Formula & Symmetry & System & Theory & Remark & Result \\
\hline
β-molybdenum(VI) oxide & P2₁/c, monoclinic & electron carriers & HSE06 + SOC & - & Seebeck coefficient α for a doping density of 1e+18/cm³ at 300 K -617 μV K⁻¹; Seebeck coefficient α for a doping density of 1e+19/cm³ at 300 K -420 μV K⁻¹; Seebeck coefficient α for a doping density of 1e+20/cm³ at 300 K -231 μV K⁻¹; Seebeck coefficient α for a doping density of 1e+21/cm³ at 300 K -61 μV K⁻¹ \\
rhombohedral CaBi₂Te₄ & R3̄m, rhombohedral & electron carriers & r²SCAN + SOC & The undoped crystal's own electrons and holes change the coefficient by 10 μV/K or more up to 10¹⁸ per cm³ at 300 K, up to 10¹⁹ at 600 K and up to 10¹⁹ at 900 K, and the second set's often at heavier doping and lower temperature too. Those values hang on the gap, and on giving electrons and holes the same relaxation time. r2SCAN usually makes a gap too narrow. HSE06 gives these bands a gap of 0.16 eV & Seebeck coefficient α for a doping density of 1e+18/cm³ at 300 K -163 μV K⁻¹; Seebeck coefficient α for a doping density of 1e+19/cm³ at 300 K -86 μV K⁻¹; Seebeck coefficient α for a doping density of 1e+20/cm³ at 300 K -38 μV K⁻¹ \\
CuScHfS4 & Imma & electrons & r²SCAN + SOC & The undoped crystal's own electrons and holes change the coefficient by 10 μV/K or more up to 10¹⁸ per cm³ at 300 K, up to 10¹⁹ at 600 K and up to 10¹⁹ at 900 K, and the second set's often at heavier doping and lower temperature too. Those values hang on the gap, and on giving electrons and holes the same relaxation time. r2SCAN usually makes a gap too narrow. HSE06 gives these bands a gap of 0.89 eV & Seebeck coefficient α for a doping density of 1e+18/cm³ at 300 K -270 μV K⁻¹; Seebeck coefficient α for a doping density of 1e+19/cm³ at 300 K -125 μV K⁻¹; Seebeck coefficient α for a doping density of 1e+20/cm³ at 300 K -43 μV K⁻¹ \\
hexagonal germanium monoselenide & - & hole-type charge carriers & r²SCAN + SOC & The undoped crystal's own electrons and holes change the coefficient by 10 μV/K or more up to 10¹⁹ per cm³ at 300 K, up to 10²⁰ at 600 K and up to 10²⁰ at 900 K, and the second set's often at heavier doping and lower temperature too. Those values, of which some even have their sign reversed, hang on the gap, and on giving electrons and holes the same relaxation time. r2SCAN usually makes a gap too narrow. HSE06 gives these bands a gap of 0.21 eV & Seebeck coefficient α for a doping density of 1e+18/cm³ at 300 K -93 μV K⁻¹; Seebeck coefficient α for a doping density of 1e+19/cm³ at 300 K 123 μV K⁻¹; Seebeck coefficient α for a doping density of 1e+20/cm³ at 300 K 80 μV K⁻¹ \\
calcite-type indium orthoborate & - & hole-type charge carriers & HSE06 + SOC & - & Seebeck coefficient α for a doping density of 1e+18/cm³ at 300 K 724 μV K⁻¹; Seebeck coefficient α for a doping density of 1e+19/cm³ at 300 K 526 μV K⁻¹; Seebeck coefficient α for a doping density of 1e+20/cm³ at 300 K 330 μV K⁻¹; Seebeck coefficient α for a doping density of 1e+21/cm³ at 300 K 151 μV K⁻¹ \\
trigonal Er₂O₂Se (erbium oxyselenide) & P3̄m1, trigonal & hole-type charge carriers & DFT-HSE06 & - & Seebeck coefficient α for a doping density of 1e+18/cm³ at 300 K 572 μV K⁻¹; Seebeck coefficient α for a doping density of 1e+19/cm³ at 300 K 375 μV K⁻¹; Seebeck coefficient α for a doping density of 1e+20/cm³ at 300 K 186 μV K⁻¹; Seebeck coefficient α for a doping density of 1e+21/cm³ at 300 K 44 μV K⁻¹ \\
Sr2P2Se6 & P21/c & holes & HSE06 + SOC & - & Seebeck coefficient α for a doping density of 1e+18/cm³ at 300 K 624 μV K⁻¹; Seebeck coefficient α for a doping density of 1e+19/cm³ at 300 K 427 μV K⁻¹; Seebeck coefficient α for a doping density of 1e+20/cm³ at 300 K 241 μV K⁻¹; Seebeck coefficient α for a doping density of 1e+21/cm³ at 300 K 86 μV K⁻¹ \\
KSrAsO4·8H2O & I41md & electrons & HSE06 + SOC & - & Seebeck coefficient α for a doping density of 1e+18/cm³ at 300 K -412 μV K⁻¹; Seebeck coefficient α for a doping density of 1e+19/cm³ at 300 K -220 μV K⁻¹; Seebeck coefficient α for a doping density of 1e+20/cm³ at 300 K -72 μV K⁻¹ \\
HfZr3S8 & R-3m & electrons & r²SCAN + SOC & The undoped crystal's own electrons and holes change the coefficient by 10 μV/K or more up to 10¹⁸ per cm³ at 900 K, and the second set's often at heavier doping and lower temperature too. Those values hang on the gap, and on giving electrons and holes the same relaxation time. r2SCAN usually makes a gap too narrow. HSE06 gives these bands a gap of 1.60 eV & Seebeck coefficient α for a doping density of 1e+18/cm³ at 300 K -538 μV K⁻¹; Seebeck coefficient α for a doping density of 1e+19/cm³ at 300 K -344 μV K⁻¹; Seebeck coefficient α for a doping density of 1e+20/cm³ at 300 K -168 μV K⁻¹; Seebeck coefficient α for a doping density of 1e+21/cm³ at 300 K -49 μV K⁻¹ \\
trigonal CaMg₂P₂ & P3̄m1, trigonal & hole-type charge carriers & HSE06 + SOC & - & Seebeck coefficient α for a doping density of 1e+18/cm³ at 300 K 427 μV K⁻¹; Seebeck coefficient α for a doping density of 1e+19/cm³ at 300 K 237 μV K⁻¹; Seebeck coefficient α for a doping density of 1e+20/cm³ at 300 K 100 μV K⁻¹; Seebeck coefficient α for a doping density of 1e+21/cm³ at 300 K 47 μV K⁻¹ \\
orthorhombic Ti₃Sn₇O₂₀ & Cmmm, orthorhombic & hole-type charge carriers & r²SCAN + SOC & - & Seebeck coefficient α for a doping density of 1e+18/cm³ at 300 K 547 μV K⁻¹; Seebeck coefficient α for a doping density of 1e+19/cm³ at 300 K 350 μV K⁻¹; Seebeck coefficient α for a doping density of 1e+20/cm³ at 300 K 165 μV K⁻¹; Seebeck coefficient α for a doping density of 1e+21/cm³ at 300 K 53 μV K⁻¹ \\
rhombohedral Bi₂S₃ (bismuth(III) sulfide) & R3̄c, rhombohedral & hole-type charge carriers & HSE06 + SOC & - & Seebeck coefficient α for a doping density of 1e+18/cm³ at 300 K 414 μV K⁻¹; Seebeck coefficient α for a doping density of 1e+19/cm³ at 300 K 222 μV K⁻¹; Seebeck coefficient α for a doping density of 1e+20/cm³ at 300 K 67 μV K⁻¹ \\
orthorhombic Ba₅In₄Te₄S₇ & Imm2, orthorhombic & electron carriers & r²SCAN + SOC & - & Seebeck coefficient α for a doping density of 1e+18/cm³ at 300 K -329 μV K⁻¹; Seebeck coefficient α for a doping density of 1e+19/cm³ at 300 K -150 μV K⁻¹; Seebeck coefficient α for a doping density of 1e+20/cm³ at 300 K -55 μV K⁻¹ \\
orthorhombic MgGaRhO₄ & Imma, orthorhombic & electron carriers & HSE06 + SOC & - & Seebeck coefficient α for a doping density of 1e+18/cm³ at 300 K -412 μV K⁻¹; Seebeck coefficient α for a doping density of 1e+19/cm³ at 300 K -221 μV K⁻¹; Seebeck coefficient α for a doping density of 1e+20/cm³ at 300 K -74 μV K⁻¹; Seebeck coefficient α for a doping density of 1e+21/cm³ at 300 K -50 μV K⁻¹ \\
orpiment (arsenic(III) sulfide) & P2₁/c, monoclinic & electron carriers & r²SCAN + SOC & - & Seebeck coefficient α for a doping density of 1e+18/cm³ at 300 K -644 μV K⁻¹; Seebeck coefficient α for a doping density of 1e+19/cm³ at 300 K -446 μV K⁻¹; Seebeck coefficient α for a doping density of 1e+20/cm³ at 300 K -251 μV K⁻¹; Seebeck coefficient α for a doping density of 1e+21/cm³ at 300 K -79 μV K⁻¹ \\
cubic LaBi (lanthanum bismuthide) & Fm3̄m, cubic & hole-type charge carriers & r²SCAN + SOC & The undoped crystal's own electrons and holes change the coefficient by 10 μV/K or more up to 10²⁰ per cm³ at 300 K, up to 10²⁰ at 600 K and up to 10²¹ at 900 K, and the second set's often at heavier doping and lower temperature too. Those values, of which some even have their sign reversed, hang on the overlap, and on giving electrons and holes the same relaxation time. r2SCAN can close a real gap. HSE06 gives these bands no gap & Seebeck coefficient α for a doping density of 1e+18/cm³ at 300 K -11 μV K⁻¹; Seebeck coefficient α for a doping density of 1e+19/cm³ at 300 K -11 μV K⁻¹; Seebeck coefficient α for a doping density of 1e+20/cm³ at 300 K -9 μV K⁻¹; Seebeck coefficient α for a doping density of 1e+21/cm³ at 300 K 32 μV K⁻¹ \\
monoclinic Lu₂TiO₅ & C2/c, monoclinic & electron carriers & HSE06 + SOC & - & Seebeck coefficient α for a doping density of 1e+18/cm³ at 300 K -705 μV K⁻¹; Seebeck coefficient α for a doping density of 1e+19/cm³ at 300 K -507 μV K⁻¹; Seebeck coefficient α for a doping density of 1e+20/cm³ at 300 K -309 μV K⁻¹; Seebeck coefficient α for a doping density of 1e+21/cm³ at 300 K -120 μV K⁻¹ \\
tetragonal GeTe₂ (germanium ditelluride) & I4̄2d, tetragonal & hole-type charge carriers & r²SCAN + SOC & The undoped crystal's own electrons and holes change the coefficient by 10 μV/K or more up to 10¹⁹ per cm³ at 600 K and up to 10²⁰ at 900 K, and the second set's often at heavier doping and lower temperature too. Those values, of which some even have their sign reversed, hang on the gap, and on giving electrons and holes the same relaxation time. r2SCAN usually makes a gap too narrow. HSE06 gives these bands a gap of 0.61 eV & Seebeck coefficient α for a doping density of 1e+18/cm³ at 300 K 369 μV K⁻¹; Seebeck coefficient α for a doping density of 1e+19/cm³ at 300 K 196 μV K⁻¹; Seebeck coefficient α for a doping density of 1e+20/cm³ at 300 K 89 μV K⁻¹; Seebeck coefficient α for a doping density of 1e+21/cm³ at 300 K 45 μV K⁻¹ \\
SnGe3Te4 & Pmn21 & electrons & r²SCAN + SOC & The undoped crystal's own electrons and holes change the coefficient by 10 μV/K or more up to 10¹⁸ per cm³ at 600 K and up to 10¹⁹ at 900 K, and the second set's often at heavier doping and lower temperature too. Those values, of which some even have their sign reversed, hang on the gap, and on giving electrons and holes the same relaxation time. r2SCAN usually makes a gap too narrow. HSE06 gives these bands a gap of 0.64 eV & Seebeck coefficient α for a doping density of 1e+18/cm³ at 300 K -475 μV K⁻¹; Seebeck coefficient α for a doping density of 1e+19/cm³ at 300 K -292 μV K⁻¹; Seebeck coefficient α for a doping density of 1e+20/cm³ at 300 K -166 μV K⁻¹; Seebeck coefficient α for a doping density of 1e+21/cm³ at 300 K -70 μV K⁻¹ \\
orthorhombic barium disilicide & - & hole-type charge carriers & r²SCAN + SOC & The undoped crystal's own electrons and holes change the coefficient by 10 μV/K or more up to 10¹⁸ per cm³ at 900 K, and the second set's often at heavier doping and lower temperature too. Those values hang on the gap, and on giving electrons and holes the same relaxation time. r2SCAN usually makes a gap too narrow. HSE06 gives these bands a gap of 1.28 eV & Seebeck coefficient α for a doping density of 1e+18/cm³ at 300 K 491 μV K⁻¹; Seebeck coefficient α for a doping density of 1e+19/cm³ at 300 K 297 μV K⁻¹; Seebeck coefficient α for a doping density of 1e+20/cm³ at 300 K 130 μV K⁻¹; Seebeck coefficient α for a doping density of 1e+21/cm³ at 300 K 54 μV K⁻¹ \\
orthorhombic Ba₂BN₂F & Pnma, orthorhombic & hole-type charge carriers & HSE06 + SOC & - & Seebeck coefficient α for a doping density of 1e+18/cm³ at 300 K 598 μV K⁻¹; Seebeck coefficient α for a doping density of 1e+19/cm³ at 300 K 401 μV K⁻¹; Seebeck coefficient α for a doping density of 1e+20/cm³ at 300 K 213 μV K⁻¹; Seebeck coefficient α for a doping density of 1e+21/cm³ at 300 K 86 μV K⁻¹ \\
Ga2TiO5 & P21 & electrons & r²SCAN + SOC & - & Seebeck coefficient α for a doping density of 1e+18/cm³ at 300 K -614 μV K⁻¹; Seebeck coefficient α for a doping density of 1e+19/cm³ at 300 K -417 μV K⁻¹; Seebeck coefficient α for a doping density of 1e+20/cm³ at 300 K -226 μV K⁻¹; Seebeck coefficient α for a doping density of 1e+21/cm³ at 300 K -73 μV K⁻¹ \\
RbAsO2 & Pbcm & holes & r²SCAN + SOC & The holes are so heavy that they may hop rather than move in bands, which the calculation assumes & Seebeck coefficient α for a doping density of 1e+18/cm³ at 300 K 753 μV K⁻¹; Seebeck coefficient α for a doping density of 1e+19/cm³ at 300 K 554 μV K⁻¹; Seebeck coefficient α for a doping density of 1e+20/cm³ at 300 K 357 μV K⁻¹; Seebeck coefficient α for a doping density of 1e+21/cm³ at 300 K 169 μV K⁻¹ \\
monoclinic InSbS₄ & P2/m, monoclinic & electron carriers & r²SCAN + SOC & The undoped crystal's own electrons and holes change the coefficient by 10 μV/K or more up to 10¹⁸ per cm³ at 600 K and up to 10¹⁹ at 900 K, and the second set's often at heavier doping and lower temperature too. Those values hang on the gap, and on giving electrons and holes the same relaxation time. r2SCAN usually makes a gap too narrow. HSE06 gives these bands a gap of 1.13 eV & Seebeck coefficient α for a doping density of 1e+18/cm³ at 300 K -487 μV K⁻¹; Seebeck coefficient α for a doping density of 1e+19/cm³ at 300 K -291 μV K⁻¹; Seebeck coefficient α for a doping density of 1e+20/cm³ at 300 K -111 μV K⁻¹; Seebeck coefficient α for a doping density of 1e+21/cm³ at 300 K -34 μV K⁻¹ \\
trigonal BiPdSbO₆ & P3̄1c, trigonal & electron carriers & r²SCAN + SOC & The undoped crystal's own electrons and holes change the coefficient by 10 μV/K or more up to 10¹⁸ per cm³ at 900 K, and the second set's often at heavier doping and lower temperature too. Those values hang on the gap, and on giving electrons and holes the same relaxation time. r2SCAN usually makes a gap too narrow. HSE06 gives these bands a gap of 2.10 eV & Seebeck coefficient α for a doping density of 1e+18/cm³ at 300 K -709 μV K⁻¹; Seebeck coefficient α for a doping density of 1e+19/cm³ at 300 K -510 μV K⁻¹; Seebeck coefficient α for a doping density of 1e+20/cm³ at 300 K -311 μV K⁻¹; Seebeck coefficient α for a doping density of 1e+21/cm³ at 300 K -112 μV K⁻¹ \\
SeO2 & P212121 & holes & HSE06 + SOC & The holes are so heavy that they may hop rather than move in bands, which the calculation assumes & Seebeck coefficient α for a doping density of 1e+18/cm³ at 300 K 809 μV K⁻¹; Seebeck coefficient α for a doping density of 1e+19/cm³ at 300 K 611 μV K⁻¹; Seebeck coefficient α for a doping density of 1e+20/cm³ at 300 K 412 μV K⁻¹; Seebeck coefficient α for a doping density of 1e+21/cm³ at 300 K 213 μV K⁻¹ \\
rhombohedral La₃Mg₂Sb₃O₁₄ & R3̄m, rhombohedral & electron carriers & r²SCAN + SOC & - & Seebeck coefficient α for a doping density of 1e+18/cm³ at 300 K -384 μV K⁻¹; Seebeck coefficient α for a doping density of 1e+19/cm³ at 300 K -196 μV K⁻¹; Seebeck coefficient α for a doping density of 1e+20/cm³ at 300 K -60 μV K⁻¹ \\
orthorhombic Zn₃O(SO₄)₂ (zinc oxysulfate) & Cmcm, orthorhombic & electron carriers & r²SCAN + SOC & - & Seebeck coefficient α for a doping density of 1e+18/cm³ at 300 K -392 μV K⁻¹; Seebeck coefficient α for a doping density of 1e+19/cm³ at 300 K -202 μV K⁻¹; Seebeck coefficient α for a doping density of 1e+20/cm³ at 300 K -63 μV K⁻¹ \\
FeRuP4 & P2/m & electrons & r²SCAN + SOC & The undoped crystal's own electrons and holes change the coefficient by 10 μV/K or more up to 10¹⁹ per cm³ at 600 K and up to 10²⁰ at 900 K, and the second set's often at heavier doping and lower temperature too. Those values, of which some even have their sign reversed, hang on the gap, and on giving electrons and holes the same relaxation time. r2SCAN usually makes a gap too narrow. HSE06 gives these bands a gap of 1.11 eV & Seebeck coefficient α for a doping density of 1e+18/cm³ at 300 K -603 μV K⁻¹; Seebeck coefficient α for a doping density of 1e+19/cm³ at 300 K -405 μV K⁻¹; Seebeck coefficient α for a doping density of 1e+20/cm³ at 300 K -216 μV K⁻¹; Seebeck coefficient α for a doping density of 1e+21/cm³ at 300 K -77 μV K⁻¹ \\
Ge2Sb2S5 & P-3m1 & electrons & HSE06 + SOC & - & Seebeck coefficient α for a doping density of 1e+18/cm³ at 300 K -24 μV K⁻¹; Seebeck coefficient α for a doping density of 1e+19/cm³ at 300 K -87 μV K⁻¹; Seebeck coefficient α for a doping density of 1e+20/cm³ at 300 K -154 μV K⁻¹; Seebeck coefficient α for a doping density of 1e+21/cm³ at 300 K -34 μV K⁻¹ \\
triclinic CdAlCl₄ & P1̄, triclinic & electron carriers & HSE06 + SOC & - & Seebeck coefficient α for a doping density of 1e+18/cm³ at 300 K -456 μV K⁻¹; Seebeck coefficient α for a doping density of 1e+19/cm³ at 300 K -262 μV K⁻¹; Seebeck coefficient α for a doping density of 1e+20/cm³ at 300 K -100 μV K⁻¹; Seebeck coefficient α for a doping density of 1e+21/cm³ at 300 K -21 μV K⁻¹ \\
Ba2(NO3)(OH)3 & P-62m & electrons & r²SCAN + SOC & The electrons are so heavy that they may hop rather than move in bands, which the calculation assumes & Seebeck coefficient α for a doping density of 1e+18/cm³ at 300 K -680 μV K⁻¹; Seebeck coefficient α for a doping density of 1e+19/cm³ at 300 K -482 μV K⁻¹; Seebeck coefficient α for a doping density of 1e+20/cm³ at 300 K -288 μV K⁻¹; Seebeck coefficient α for a doping density of 1e+21/cm³ at 300 K -119 μV K⁻¹ \\